Computed values

- Sc2Ti2CSb2 [I4/mmm, No. 139], antimony-121 Mössbauer spectra: r2SCAN Sb isomer shift δ (vs. InSb) 1.89 mm/s, quadrupolar coupling constant at the Sb nucleus 0.29 mm/s, zz component of the Sb electric-field-gradient tensor in its principal axis system -0.65 ×10²¹ V/m², asymmetry parameter of the electric field gradient at Sb 0.62
- K2CaYbSb2 [P-4m2], 121Sb Mössbauer spectrum: r2SCAN+rVV10 Sb isomer shift δ (vs. InSb) 1.34 mm/s, quadrupolar coupling constant at the Sb nucleus -1.85 mm/s, zz component of the Sb electric-field-gradient tensor in its principal axis system 4.22 ×10²¹ V/m², asymmetry parameter of the electric field gradient at Sb 0.09
- Fr2LiInSb2 [Ibam, No. 72], antimony-121 Mössbauer spectra: r2SCAN+rVV10 Sb isomer shift δ (vs. InSb) 0.43 mm/s, quadrupolar coupling constant at the Sb nucleus 9.18 mm/s, zz component of the Sb electric-field-gradient tensor in its principal axis system -20.9 ×10²¹ V/m², asymmetry parameter of the electric field gradient at Sb 0.04
- Cs2Lu2Sb2S [I4/mmm, No. 139], antimony-121 Mössbauer spectra: r2SCAN+rVV10 Sb isomer shift δ (vs. InSb) 1.10 mm/s, quadrupolar coupling constant at the Sb nucleus 3.27 mm/s, zz component of the Sb electric-field-gradient tensor in its principal axis system -7.47 ×10²¹ V/m², asymmetry parameter of the electric field gradient at Sb 0.00